triclinic dichloroquinacridone [#2] | r²SCAN+rVV10 | magnitude of e²qQ/h at the N site: 3.15 MHz | highest ν_NQR(N): 2.66 MHz | EFG V_zz (Cl): 35.1 ×10²¹ V/m² | (V_xx − V_yy)/V_zz at the Cl site: 0.09 | magnitude of e²qQ/h at the Cl site: 69.4 MHz | highest ν_NQR(Cl): 34.7 MHz
orthorhombic Ba3ZnGa2 [#65] | r²SCAN | magnitude of e²qQ/h at the Ga site: 2.90 MHz | highest ν_NQR(Ga): 1.51 MHz
orthorhombic RbCuHfTeS2 [#63] | r²SCAN+rVV10 | magnitude of e²qQ/h at the Cu site: 9.55 MHz | highest ν_NQR(Cu): 4.80 MHz | EFG V_zz (Hf): 13.3 ×10²¹ V/m² | (V_xx − V_yy)/V_zz at the Hf site: 0.45 | magnitude of e²qQ/h at the Hf site: 1083 MHz | highest ν_NQR(Hf): 227 MHz
orthorhombic RbBaBr3 [#62] | r²SCAN+rVV10 | magnitude of e²qQ/h at the Ba site: 15.4 MHz | highest ν_NQR(Ba): 7.73 MHz
hexagonal Ca(SH)Br [#186] | r²SCAN+rVV10 | magnitude of e²qQ/h at the H site: 0.156 MHz | highest ν_NQR(H): 0.117 MHz | EFG V_zz (S): 16.4 ×10²¹ V/m² | (V_xx − V_yy)/V_zz at the S site: 0.00 | magnitude of e²qQ/h at the S site: 27.6 MHz | highest ν_NQR(S): 13.8 MHz
tetragonal Ti4MnCo [#123] | r²SCAN | magnitude of e²qQ/h at the Co site: 10.3 MHz | highest ν_NQR(Co): 2.21 MHz
orthorhombic ScFe2Ga [#51] | r²SCAN | magnitude of e²qQ/h at the Ga site: 25.1 MHz | highest ν_NQR(Ga): 12.6 MHz
monoclinic ordered K0.5Na0.5PbF3 [#14] | r²SCAN | magnitude of e²qQ/h at the Na site: 2.11 MHz | highest ν_NQR(Na): 1.13 MHz | EFG V_zz (Pb): -6.74 ×10²¹ V/m² | (V_xx − V_yy)/V_zz at the Pb site: 0.47
orthorhombic CsK2MgF5 [#71] | r²SCAN | magnitude of e²qQ/h at the K site: 2.24 MHz | highest ν_NQR(K): 1.16 MHz | EFG V_zz (Mg): -0.46 ×10²¹ V/m² | (V_xx − V_yy)/V_zz at the Mg site: 0.91 | magnitude of e²qQ/h at the Mg site: 2.20 MHz | highest ν_NQR(Mg): 0.591 MHz
Na3NpSb3Se8 [R-3m] | r²SCAN+rVV10 | magnitude of e²qQ/h at the Sb site: 33.0 MHz | highest ν_NQR(Sb): 9.42 MHz
orthorhombic Ba2ZnScSe5 [#36] | r²SCAN+rVV10 | magnitude of e²qQ/h at the Sc site: 7.60 MHz | highest ν_NQR(Sc): 1.49 MHz
orthorhombic Cu2OF2 [#70] | r²SCAN+U | magnitude of e²qQ/h at the O site: 2.69 MHz | highest ν_NQR(O): 0.807 MHz | EFG V_zz (F): -8.46 ×10²¹ V/m² | (V_xx − V_yy)/V_zz at the F site: 0.32